First-principles data

## Li3Ga2 [R-3m]
PET-OMAD-S (machine-learned potential) results
frequency of the lowest Γ-point optical mode (negative values denote imaginary frequencies): 135.5 1/cm
average linear CTE at 300 K: 30.02 10⁻⁶/K
basal-plane linear expansion coefficient α⊥ at 300 K: 28.56 10⁻⁶/K
linear thermal expansivity along c at 300 K: 32.93 10⁻⁶/K
overall Grueneisen parameter (T = 300 K): 1.384
isobaric heat capacity at 300 K: 114.40 J/(mol K)

## Cu3SbTe4 [P-43m]
DFT-PBEsol results
frequency of the lowest Γ-point optical mode (negative values denote imaginary frequencies): 45.86 1/cm
average linear CTE at 300 K: 18.50 10⁻⁶/K
overall Grueneisen parameter (T = 300 K): 1.708
isobaric heat capacity at 300 K: 203.76 J/(mol K)
standard entropy at 298.15 K: 369.84 J/(mol K)

## In3GaP4 [P-4m2]
DFT-PBEsol results
frequency of the lowest Γ-point optical mode (negative values denote imaginary frequencies): 57.35 1/cm
average linear CTE at 300 K: 4.710 10⁻⁶/K
overall Grueneisen parameter (T = 300 K): 0.638
isobaric heat capacity at 300 K: 180.16 J/(mol K)
standard entropy at 298.15 K: 247.20 J/(mol K)

## MgCu2-type LuAl2
DFT-PBEsol results
frequency of the lowest Γ-point optical mode (negative values denote imaginary frequencies): 110.2 1/cm
average linear CTE at 300 K: 11.64 10⁻⁶/K
overall Grueneisen parameter (T = 300 K): 1.515
isobaric heat capacity at 300 K: 70.71 J/(mol K)
standard entropy at 298.15 K: 91.14 J/(mol K)